## Ti4Pt2In5 [P2/m]
DFT (r2SCAN) results
volume of the conventional unit cell (Z = 1): 210.2 Å³

## La8Mn3Fe4O24 [R-3]
r²SCAN+U results
volume of the conventional unit cell (hexagonal axes): 1426 Å³
number of formula units Z: 3
volume per atom: 12.19 Å³

## InCuO [C2/c]
DFT-PBEsol results
volume of the conventional unit cell: 428.0 Å³
number of formula units Z: 8

## monoclinic chromium oxide Cr3O8 [C2/m]
r²SCAN+rVV10 results
volume of the conventional unit cell (22 atoms): 272.8 Å³

## trigonal barium magnesium copper silicide BaMgCu2Si2 [P-3m1]
r²SCAN+SOC results
volume of the conventional unit cell: 117.2 Å³
number of formula units Z: 1

## MnPt2Ni8 [C2/m]
SevenNet-0 (machine-learned potential) results
volume of the conventional unit cell: 260.7 Å³
number of atoms in the cell: 22

## rhombohedral Ga7P4As3 [R3m]
PET-OMat-S (machine-learned potential) results
volume of the conventional unit cell (hexagonal axes): 927.5 Å³
number of formula units Z: 3

## Si3GeSn2 [I-4m2]
DFT (LDA) results
volume of the conventional unit cell (12 atoms): 297.3 Å³

## Ca8P2SbAsI4 [P-1]
DFT-PBE results
volume of the conventional unit cell (16 atoms): 508.3 Å³
volume per atom: 31.77 Å³

## orthorhombic GeSi2O6 [C222]
vdW-DF-cx results
volume of the conventional unit cell (Z = 2): 264.6 Å³

## hexagonal barium rhenium oxide BaReO3 [P63/mmc]
DFT (r2SCAN) results
volume of the conventional unit cell: 276.8 Å³
number of atoms in the cell: 20

## orthorhombic Cu2SiSe3 [Imm2]
hybrid DFT (HSE06) results
volume of the conventional unit cell (Z = 2): 252.5 Å³
volume per atom: 21.04 Å³

## Co2CuAl4 [C2/m]
DFT (r2SCAN) results
volume of the conventional unit cell: 188.8 Å³
number of atoms in the cell: 14

## CoNi3SiPb3 [Pm]
DFT-PBEsol results
volume of the conventional unit cell (8 atoms): 133.9 Å³

## tetragonal intermetallic Ir2PtPd [P4/mmm]
rVV10 results
volume of the conventional unit cell: 61.52 Å³
number of atoms in the cell: 4
volume per atom: 15.38 Å³

## orthorhombic copper zinc antimonide CuZnSb2 [Amm2]
DFT (r2SCAN) results
volume of the conventional unit cell: 178.0 Å³
number of formula units Z: 2

## tetragonal rubidium titanium oxide Rb4TiO4 [I-4]
DFT (r2SCAN) results
volume of the conventional unit cell: 413.5 Å³
number of formula units Z: 2

## orthorhombic yttrium osmium carbide Y2OsC2 [Pnma]
DFT (r2SCAN) results
volume of the conventional unit cell: 324.0 Å³
number of atoms in the cell: 20

## PbSn2Se3 [Immm]
optPBE-vdW results
volume of the conventional unit cell: 348.8 Å³
number of formula units Z: 2

## cubic calcium zinc tungsten oxide Ca2ZnWO6 [Fm-3m]
PET-OMAD-S (machine-learned potential) results
volume of the conventional unit cell (40 atoms): 479.1 Å³

## hcp Li
DFT-PBE results
volume of the conventional unit cell (2 atoms): 40.30 Å³
volume per atom: 20.15 Å³

## tetragonal silver indium telluride AgInTe2 [I-42d]
DFT-PBEsol results
volume of the conventional unit cell: 527.9 Å³
number of atoms in the cell: 16

## trigonal magnesium tantalum nitride MgTa4N3 [P-3]
DFT (r2SCAN) results
volume of the conventional unit cell (Z = 3): 300.2 Å³
volume per atom: 12.51 Å³

## orthorhombic indium nickel hafnium fluoride InNiHfF7 [Cmcm]
PBE+U results
volume of the conventional unit cell: 594.0 Å³
number of formula units Z: 4
volume per atom: 14.85 Å³